Computed values

compound & symmetry & functional & spin Hall conductivity in r2SCAN [ħ/e S/cm] & spin Hall conductivity in r2SCAN with the spin along its own flow [ħ/e S/cm] \\
\hline
intermetallic Ag$_5$Au$_4$Zn$_2$ & P$\bar{1}$, #2 & r2SCAN, intrinsic part, bands filled at 300 K & 331 & 146 \\